Computed values

1. Pb3Te2Br2 [C2/m, No. 12]: DFT (PBEsol) unit-cell volume 510.2 Å³, number of formula units Z 2
2. Cu2CdSnS2Te2 [Fmm2, No. 42]: DFT (PBEsol) cell volume V (Z = 4) 793.3 Å³
3. Hf2ZrTa3N6 [P-62m, No. 189]: PET-OMat-S (machine-learned potential) unit cell volume (Z = 1) 134.4 Å³
4. SrCuRuGe2 [I-4m2]: AM05 conventional cell volume (Z = 2) 184.1 Å³
5. NaLaTi2O6 [R32]: HSE06 hybrid DFT unit cell volume (hexagonal axes, 30 atoms) 342.0 Å³
6. NdFe4Sb12 [Im-3, No. 204]: DFT (PBE) volume of the conventional unit cell (34 atoms) 773.8 Å³, volume per atom 22.76 Å³
7. Gd5Ga2As [Amm2]: PBE+U unit cell volume 854.4 Å³, number of atoms in the cell 32, volume per atom 26.70 Å³
8. Ag2CdO4 [I41/a, No. 88]: MACE-MPA-0 (machine-learned potential) cell volume V 363.4 Å³, number of atoms in the cell 28, volume per atom 12.98 Å³
9. CuGa [P4/mmm]: r2SCAN meta-GGA unit cell volume (Z = 5) 140.2 Å³
10. LiAgGa2S4 [I-42m]: r2SCAN meta-GGA volume of the unit cell 329.5 Å³, number of formula units Z 2
11. Cu3Hf2Ta2O12 [Pn-3, No. 201]: r2SCAN+U volume of the unit cell (38 atoms) 440.8 Å³
12. Mn2Co6Al7Pb [P4/nmm, No. 129]: r2SCAN meta-GGA unit cell volume (32 atoms) 423.4 Å³
13. Pt4Te5S3 [P3m1, No. 156]: r2SCAN+D3(BJ) volume of the conventional unit cell 267.0 Å³, number of atoms in the cell 12
14. magnesiochromite (MgCr2O4): rev-vdW-DF2 conventional cell volume 580.7 Å³, number of atoms in the cell 56
15. Zr3PSe3 [P21/m, No. 11]: r2SCAN meta-GGA unit-cell volume (Z = 2) 312.2 Å³
16. GaNbF8 [Cmmm, No. 65]: DFT (PBEsol) volume of the unit cell (Z = 2) 261.4 Å³
17. HgZnSeTe [P3m1, No. 156]: Stillinger-Weber (force field) cell volume (4 atoms) 110.8 Å³, volume per atom 27.69 Å³
18. In2AlN3 [P-3m1, No. 164]: r2SCAN+D3(BJ) unit cell volume (6 atoms) 66.23 Å³
19. Cd2PCl [I-42d, No. 122]: r2SCAN meta-GGA unit-cell volume 445.9 Å³, number of formula units Z 4
20. Nb2GaC MAX phase [P63/mmc]: DFT (PBE) unit cell volume 116.4 Å³, number of formula units Z 2
21. NiAsO2 [P2/c, No. 13]: r2SCAN meta-GGA conventional cell volume 91.68 Å³, number of formula units Z 2
22. CsCrCl3 [C2/c, No. 15]: r2SCAN meta-GGA conventional cell volume (Z = 4) 570.6 Å³
23. NpNi4Cd [F-43m]: r2SCAN meta-GGA unit cell volume (Z = 4) 340.8 Å³
24. CaRuO4 [I41/a, No. 88]: r2SCAN meta-GGA unit-cell volume (Z = 4) 308.9 Å³